Simulation summary

crystal  symmetry  system  theory  remark  result  expt.
Mo₃WS₈  #25  +2.4% biaxial (010) strain at constant perpendicular cell length  PET-OMat-S+D3(BJ) (machine-learned potential)  -  strain energy 16.93 meV atom⁻¹; average in-plane stress (σxx + σyy)/2 (tensile > 0) 6.116 GPa  -
zinc-blende GaAs  F-43m  at 2 GPa  PBEsol  -  lattice thermal conductivity (κxx + κyy + κzz)/3 at room temperature 38.74 W/(m·K); isotropic average of the lattice thermal conductivity tensor at room temperature in the absence of isotopic disorder 39.70 W/(m·K)  GaAs (F-43m) at ambient pressure: thermal conductivity = 0.455 W/(cm K)
rutile GeO₂  -  at a pressure of 4 GPa  HSE06@PBE  -  calculated bandgap energy 3.64 eV  GeO2 (rutile, P42/mnm) at ambient pressure: band gap = 4.68 eV
rock-salt YSe  Fm-3m  -  PBE  -  shear modulus 30 GPa; Young's modulus 80 GPa  -
AlScYN₃  #38  at a pressure of 4 GPa  PBE  -  calculated direct band gap 0.404 eV  -
AgRhC₂O₆  #167  -  r²SCAN+D4  -  formation energy -1.13 eV per atom  -
CrMn₂LiO₆  #146  -  r²SCAN+U  -  maximum magnetic moment on an individual atom 2.73 Bohr magnetons; μ0M 1.13 T; E(lowest non-FM order) − E(FM) 3.2 meV per magnetic atom  -
AcNaO₂  #141  -  HSE06  -  total magnetic moment per atom 0.00 μB/atom  -
ZrTaCu2  P-6m2  -  EAM (force field)  doubtful: it relaxed to a cell whose proportions differ from the given one's by over 8%  V/N 15.6 Å3/atom  -
SiGeP₂O  #4  -  HSE06@PBE  -  calculated bandgap energy 1.98 eV  -
NbKO₂  #194  -  HSE06  -  formation energy -2.15 eV per atom  -
Re₂Pa  #141  -  PET-OMat, quasi-harmonic to first order (on a structure that the potential relaxed and DFT didn't)  -  average linear thermal expansion coefficient at room temperature (machine-learning potential) 3.6 ppm/°C; average Grüneisen parameter at room temperature from a machine-learning potential 1.10; a-axis CTE at room temperature (MLIP) -16.7 ppm/°C; linear thermal expansion coefficient along the b axis at room temperature from a machine-learned potential -16.7 ppm/°C; MLIP-predicted c-axis CTE at room temperature 44.3 ppm/°C  -
YZnAsO  P4/nmm  carriers: electrons  a calculation of masses (PBEsol's bands fitted to HSE06's, with spin-orbit coupling)  -  HSE06 electron effective mass along the lightest direction 0.35 m0; HSE06 electron effective mass along the heaviest direction 1.24 m0; electron density-of-states effective mass (HSE06) 0.50 m0; assured electron DOS mass mde calculated with the HSE06 hybrid functional 0.41 m0; Nv*K* (electrons, HSE06) 1.1; assured n-type complexity factor calculated with the HSE06 hybrid functional 1.1  -
CrK₂SbF₆  #166  -  r²SCAN+U  -  total magnetic moment per atom 0.05 μB/atom  -
BaCuP  P63/mmc  -  r2SCAN  -  density 5.50 g/cm³; energy relative to the most stable decomposition products -59 meV atom⁻¹; cohesive energy (E_coh) 3.99 eV per atom; N(EF) 0.11 per eV per atom  -
SnHfS₃  #62  -  r²SCAN+rVV10  -  S release energy relative to solid S 1.10 eV per S atom; mass of sulfur liberated in step 1 relative to initial sample mass 8.1 %  -